Calculated properties

* amorphous WO₃, substitutional cerium on the tungsten site, arithmetic mean over sites: hybrid DFT (HSE06) (remark: this method missed its lab check; a learned potential made the glass; often inside a band) vertical level position in the gap measured from EV, charge change -2 to -3 4.17 eV, vertical defect level below Ec, charge state -2 to -3 -0.36 eV
* F₈Sn₂Zr (space group C2/m), 119Sn Mössbauer spectrum: r2SCAN+rVV10 Sn Mössbauer isomer shift with respect to CaSnO₃ or SnO₂ 4.31 mm/s, electric quadrupole splitting at the tin nucleus 1.36 mm/s, Vzz at the Sn nucleus -15.8 ×10²¹ V/m², EFG asymmetry (Sn) 0.49
* B₄O₁₂Sc₃Sr (space group R32): DFT (r2SCAN) (remark: may be too low, without LO-TO splitting) phonon cut-off frequency ν_max 1285 cm^-1
* Mg2SnSiP4 (space group I-4), Pr on Mg's site, site 2c at 0 0.5 0.25: r2SCAN with HSE06 band edges (remark: 4f levels left out) trap level Et − Ev (0/+1) 2.10 eV, trap depth Ec − Et (0/+1) 0.24 eV, trap level Et − Ev (−1/0) 2.10 eV, trap depth Ec − Et (−1/0) 0.24 eV
* AlBe₂F₈Rb (space group R3̄m): DFT (r2SCAN) Vzz at the Rb nucleus 7.55 ×10²¹ V/m², EFG asymmetry (Rb) 0.00, magnitude of CQ(Rb) 24.4 MHz, highest nuclear quadrupole resonance frequency of rubidium 12.2 MHz, Vzz at the Be nucleus -0.46 ×10²¹ V/m², EFG asymmetry (Be) 0.00
* LiTaO₃ (lithium tantalate) (space group P4mm): r2SCAN shifted to the HSE06 gap direct absorption onset at α = 1 μm⁻¹ 4.93 eV, calculated absorption onset relative to the band gap 1.11 eV, direct absorption onset at α = 10 μm⁻¹ 5.60 eV, α_direct at λ = 589 nm 0.00 per μm, theoretical maximum power conversion efficiency of a 0.5 μm thick solar cell from direct absorption 0.0 %
* Hf₂MnRh (space group P4/mmm): PET-OMat-S (machine-learned potential) (remark: without LO-TO splitting) highest phonon wavenumber at q = 0 (without LO–TO splitting) 234 cm^-1
* BaK₂Se₄Th (space group P2/m): r2SCAN+rVV10 VB1–VB2 splitting 0.04 eV
* InSiSe3 (space group P-31m): r2SCAN+rVV10 rms atomic displacement of indium per Cartesian direction at 0 K 0.043 Å, rms atomic displacement of silicon per Cartesian direction at 0 K 0.049 Å, rms atomic displacement of selenium per Cartesian direction at 0 K 0.044 Å
* SbAsTeSe2 (space group Cm): rVV10 lowest optical-branch frequency at the BZ center (negative for an imaginary mode) 21.06 cm^-1
* CuNb2Se6 (space group C2/m), sheet, 2 layers: rVV10 cleavage energy 0.46 J/m²
* Zn2HfO4 (space group C2/m), interstitial N: r2SCAN, against HSE06's band edges donor depth below Ec 2.53 eV, acceptor charge transition level referenced to the VBM 2.66 eV, ionization energy of the deepest defect level, measured from the nearer band edge 2.02 eV
* Fm-3m PbS(100) on Fm-3m SrTe(100): r2SCAN+rVV10 with HSE06 band edges band offset VBM(PbS) − VBM(SrTe) 0.43 eV
* BaF₈LiNp (space group P1): r2SCAN+U cell volume per atom 15.7 Å^3/atom
* Fe3Si (space group Pm-3n): DFT (r2SCAN) net magnetization 1.90 Bohr magnetons per atom; vs expt.: Fe3Si (D0_3 (AlFe3 type), Fm-3m): saturation moment per atom = 1.21 μB (6.5 K)
* F₆Fr₂Gd (space group P6̄2m): DFT (r2SCAN) density of states at the Fermi energy 1.04 per eV per atom
* CsC₂AsH₆Se₂ (space group C2/c): DFT (r2SCAN) formation energy -0.34 eV per atom
* BaHfS₃ (barium hafnium sulfide) (space group R3̄c): hybrid DFT (HSE06) (remark: doubtful) harmonic average of the effective mass of holes over crystal directions 0.358 m_0
* Zn2WO4 (space group C2/c), (001) surface, 8.7 Å film: hybrid DFT (HSE06) (remark: doubtful: the cells may differ in a second way, such as a distortion that only some of them made, so their differences needn't come from the stated change) surface EA 2.99 eV
* F₉MnTl₃Zn₂ (space group P3̄m1): hybrid DFT (HSE06) max. abs. magnetic moment per Mn atom (within atomic spheres) 4.29 μ_B
* film of silver indium telluride (110) on HgCdTe₂(100) [zincblende (110)], fit 2: r2SCAN+rVV10 with dielectric-dependent hybrid r2SCAN band edges (remark: not checked against measurements) band offset VBM(AgInTe₂) − VBM(HgCdTe₂) 0.02 eV, band offset CBM(AgInTe₂) − CBM(HgCdTe₂) 0.45 eV
* CdIn₂S₄ (cadmium indium sulfide) (space group Fd3̄m): DFT (r2SCAN) specific heat capacity at 300 K 0.346 J/(g K)
* MnNi₉Sb₂ (space group P4/mmm): DFT (r2SCAN) incompressibility 183 GPa
* CaAlSiN₃ (CASN) (space group Cc): BLYP formation energy -1.34 eV per atom
* L12 Pt3Ni (space group Pm-3m), +6.75% shear strain between [110] and [001]: optB88-vdW net magnetization 0.29 Bohr magnetons per atom
* CaSc₆Se₈ (space group Fm3̄m): DFT (r2SCAN) number of 3d electrons per scandium atom in filled states 1.9, EF-referenced center of mass of the occupied Sc 3d partial DOS -3.48 eV, number of 4p electrons per selenium atom in filled states 4.8, EF-referenced center of mass of the occupied Se 4p partial DOS -4.51 eV
* FeSc2TiO6 (space group P1): r2SCAN+U Vzz at the Fe nucleus 16.3 ×10²¹ V/m², EFG asymmetry (Fe) 0.14, Vzz at the Ti nucleus 2.08 ×10²¹ V/m², EFG asymmetry (Ti) 0.49, magnitude of CQ(Ti) 12.4 MHz, highest nuclear quadrupole resonance frequency of titanium 2.60 MHz
* C₁₁H₁₅BINO₄ (space group P2₁): r2SCAN+rVV10 number of 2p electrons per oxygen atom in filled states 4.8, VBM-referenced center of mass of the occupied O 2p partial DOS -3.50 eV, number of 2p electrons per nitrogen atom in filled states 3.6, VBM-referenced center of mass of the occupied N 2p partial DOS -7.38 eV, number of 5p electrons per iodine atom in filled states 5.0, VBM-referenced center of mass of the occupied I 5p partial DOS -1.33 eV
* Pt3Au2 (space group R-3m): DFT (r2SCAN) mean Bader atomic volume of platinum 16.2 Å³, mean Bader atomic volume of gold 16.0 Å³
* MgSnP2 (space group I-42d): PBEsol on HSE06 bands + spin-orbit coupling one-third of the trace of the electron mobility tensor at 300 K 1288 cm²/(V s), basal-plane electron mobility at 300 K 1325 cm²/(V s), μe along c at 300 K 1212 cm²/(V s), 300 K hole mobility μp, avg. over crystal directions 113.1 cm²/(V s), basal-plane μp at 300 K 103.0 cm²/(V s), hole mobility parallel to c at T = 300 K 133.2 cm²/(V s)
* Au₄GaSc₂Zn (space group R3̄m): DFT (r2SCAN) incompressibility 120 GPa
* AgB₂O₆Sr₂ (space group C2/m), 300 K: DFT (r2SCAN) median velocity of phonons carrying heat along the worst-conducting direction 1.4 km s⁻¹, median heat-carrier lifetime in the least thermally conductive direction 3.4 ps